Within r2SCAN+rVV10, Bi2CaMn2 (space group P-3m1) (absolute temperature 300 K) is found to have a cutoff frequency for 50% of the phonon heat transport in 100 nm grains of 46 cm^-1 and a cutoff frequency for 90% of the phonon heat transport in 100 nm grains of 77 cm^-1.

Within r2SCAN+rVV10, amorphous As42Ge13Te25Se20 (remark: a learned potential made the glass) is found to have a volumetric mass density of 4.93 g/cm³.

Sc3Zr2N4 (space group C2/m) was studied in r²SCAN, where its single-crystal elastic constant C11 equals 337 GPa, its single-crystal elastic constant C12 equals 88.3 GPa, its single-crystal elastic constant C13 equals 109 GPa, its single-crystal elastic constant C22 equals 356 GPa, its single-crystal elastic constant C23 equals 92.6 GPa and its single-crystal elastic constant C33 equals 390 GPa.

Within r²SCAN, ordered In0.4Al0.6P0.8Sb0.2 (space group Cm) is found to have an atomic volume of 24.0 Å3/atom.

Ni6AlSi (space group Fm-3m) was studied in r²SCAN, where its E_form equals -0.42 eV/atom.

Ga0.375Al0.625N/Ga0.0625Al0.9375N grown on GaN(0001) was studied in HSE06 with spin–orbit coupling, where its band offset CBM(second layer) − CBM(first layer) equals 0.492 eV, its calculated Eg(first layer) equals 4.310 eV and its calculated Eg(second layer) equals 4.930 eV.

amorphous Al73Ti22La5 oxide was studied in r²SCAN (remark: a learned potential made the glass), where its ε(0) equals 12.521.

Within r²SCAN, B2C2Sm (space group P4/mbm) is found to have an E_form of -0.53 eV/atom.

Within r²SCAN, FeNi4Pt4 (space group I4/mmm) is found to have a D(EF) with spin-orbit interaction of 0.72 per eV per atom and a cohesive energy per atom with spin-orbit coupling (SOC) of 4.95 eV/atom.

Within r²SCAN, As2BaV2 (space group I4/mmm) is found to have a Ba-5d N(EF) per eV per Ba atom of 0.17, a V-3d N(EF) per eV per V atom of 0.75, an As-4s N(EF) per eV per As atom of 0.013 and an As-4p N(EF) per eV per As atom of 0.13.

Au4SnSb (space group P1) was studied in r²SCAN, where its single-crystal elastic constant C45 equals 0.0 GPa, its single-crystal elastic constant C46 equals 0.1 GPa and its single-crystal elastic constant C56 equals -4.9 GPa.

Within r²SCAN, CuIn3Rh4 (space group P4/mmm) is found to have an unscreened Drude plasma frequency ħω_p of 4.54 eV, a smallest eigenvalue of the unscreened plasma frequency tensor of 4.44 eV, a lowest plasmon energy of 12.75 eV, a plasmonic quality factor −ε1/ε2 at 633 nm of 0.07, an αs (opaque sample) of 43 % and a visible transmittance T_vis at a film thickness of 10 nm of 25 %.

Within r²SCAN, amorphous praseodymium orthotantalate on top of gallium nitride (remark: a learned potential made the glass) is found to have a density of the dielectric of 7.133 g/cm³ and an insulator's high-frequency relative permittivity ε∞ of 3.996.

Within r2SCAN+rVV10, Sr2LaTe3 (space group P-3m1) is found to have a real part of the relative permittivity at 633 nm of 2.5 and an optical dielectric constant (imaginary part, 633 nm) of 1.5.

Within r2SCAN+rVV10, B2F8Ge (space group C2) is found to have a dE_g/dP of -47.5 meV/GPa, a calculated change in band gap per unit volumetric strain of 1.23 eV, a calculated hydrostatic deformation potential of the lowest direct gap (dE/d ln V) of 0.54 eV and an inverse volume compressibility of 25.9 GPa.

Within r2SCAN+rVV10, HI3O8 (space group P2_1/c) is found to have a single-crystal elastic constant C46 of 0.5 GPa.